First-principles data

[r2SCAN+U+rVV10] monoclinic Cr₂NiO₇ [P2₁]: cell volume V = 288.6 Å³, number of formula units Z = 2, volume per atom = 14.43 Å³
[DFT-LDA] monoclinic PdAs₂ [C2/c]: unit-cell volume (Z = 4) = 226.8 Å³
[hybrid DFT (HSE06)] rhombohedral SrBaNBr [R3m]: unit-cell volume (hexagonal axes, 12 atoms) = 318.2 Å³
[hybrid DFT (HSE06)] rhombohedral YGeSbO₆ [R3]: cell volume V (hexagonal axes) = 351.8 Å³, number of formula units Z = 3, volume per atom = 13.03 Å³
[PET-MAD-S 1.6 (machine-learned potential)] Hf3S4 [C2/m]: unit-cell volume (14 atoms) = 271.2 Å³
[DFT (PBE)] tetragonal PdCs₂I₂Cl₄ [I4/mmm]: unit cell volume = 634.5 Å³, number of atoms in the cell = 18, volume per atom = 35.25 Å³
[r2SCAN+D4] rhombohedral GeAs [R3m]: conventional cell volume (hexagonal axes) = 1009 Å³, number of atoms in the cell = 42
[r2SCAN+rVV10] La4BiTe3 [Cmmm]: unit-cell volume = 550.1 Å³, number of atoms in the cell = 16
[DFT (r2SCAN)] monoclinic La₃Ca₃AsP₂S₃ [Cm]: cell volume (24 atoms) = 631.0 Å³
[DFT (r2SCAN)] vacancy-ordered double perovskite Rb2ZrCl6 [Fm-3m]: conventional cell volume (36 atoms) = 1066 Å³, volume per atom = 29.62 Å³
[r2SCAN0] jarandolite (CaB₃O₇H₃): volume of the conventional unit cell (56 atoms) = 479.4 Å³, volume per atom = 8.560 Å³
[DFT (r2SCAN)] hexagonal Si₅O₁₃B₂ [P-6]: conventional cell volume (Z = 1) = 380.8 Å³
[DFT (r2SCAN)] coesite (SiO₂): volume of the unit cell (48 atoms) = 550.7 Å³
[DFT (r2SCAN)] cubic AlSr₂SbO₆ [Fm-3m]: unit cell volume (40 atoms) = 469.2 Å³
[DFT (r2SCAN)] hexagonal Pt₃Mg₂O₈ [P6₃mc]: cell volume (Z = 2) = 295.4 Å³
[DFT (r2SCAN)] MoSBr [F-43m]: unit cell volume (48 atoms) = 1008 Å³, volume per atom = 21.00 Å³
[MACE-MPA-0 (machine-learned potential)] AgGaSe2 [Pmn21]: unit cell volume = 211.0 Å³, number of formula units Z = 2
[DFT (PBEsol)] LuAgO2 [P63/mmc]: unit-cell volume (Z = 2) = 123.3 Å³, volume per atom = 15.41 Å³
[MACE-MPA-0 (machine-learned potential)] hexagonal SnNiLa₃ [P6₃/mmc]: unit cell volume (Z = 2) = 282.0 Å³, volume per atom = 28.20 Å³
[r2SCAN+rVV10] orthorhombic ZrGeTeSe₃ [Cmc2₁]: cell volume = 647.0 Å³, number of atoms in the cell = 24
[hybrid DFT (HSE06)] CdZn3Se3Te [R3m]: unit-cell volume (hexagonal axes) = 623.9 Å³, number of formula units Z = 3
[DFT (r2SCAN)] orthorhombic MoNb₂TiN₄ [Pmm2]: unit cell volume (Z = 1) = 81.36 Å³, volume per atom = 10.17 Å³
[r2SCAN+rVV10] trigonal PtY₂Se₅ [P-3m1]: cell volume V = 220.9 Å³, number of atoms in the cell = 8
[DFT (r2SCAN)] tetragonal WTaSi₄ [P4/mmm]: unit cell volume (Z = 1) = 83.55 Å³